DFT results

ferroelectric orthorhombic zirconia, (010) plane strained biaxially by -1.5% / HSE06+BSE / binding energy E$_{bind}$ of the lowest momentum-direct exciton 0.517 eV / lowest optically allowed excitonic transition energy 5.253 eV / RI at 589 nm (incl. excitons) 2.344 [experiment: unstrained ZrO2 (phase not stated): refractive index 2.1 (at 633 nm)]
Zn$_{2}$PdO$_{4}$ (space group P4$_{1}$22, tetragonal) / DFT-r2SCAN / r.m.s. amplitude of thermal vibration of Zn along the c-axis at T = 298 K 0.078 angstrom / root-mean-square displacement of zinc perpendicular to the c axis at 298 K 0.077 angstrom / r.m.s. amplitude of thermal vibration of Pd along the c-axis at T = 298 K 0.054 angstrom / root-mean-square displacement of palladium perpendicular to the c axis at 298 K 0.054 angstrom / r.m.s. amplitude of thermal vibration of O along the c-axis at T = 298 K 0.074 angstrom / root-mean-square displacement of oxygen perpendicular to the c axis at 298 K 0.073 angstrom
C$_{10}$H$_{14}$B$_{2}$CdCl$_{4}$N$_{2}$O$_{4}$ (space group P$\bar{1}$, triclinic) / r²SCAN+rVV10 shifted to the HSE06 gap / direct-transition absorption onset at α = 1 × 10⁴ cm⁻¹ 3.94 eV / calculated absorption onset relative to the band gap 0.36 eV / direct-transition absorption onset at α = 10 × 10⁴ cm⁻¹ 4.21 eV / direct absorption coefficient at 589 nm 0.00 per μm / η$_{max}$ of an ideal 0.5 μm thick solar cell (direct transitions only) 0.2 %
Sr$_{3}$La$_{3}$YTe$_{8}$ (space group R$\bar{3}$m, rhombohedral) / r²SCAN+rVV10 / NN Y–Te separation 3.14 angstrom / NN La–Te separation 3.23 angstrom / NN Sr–Te separation 3.27 angstrom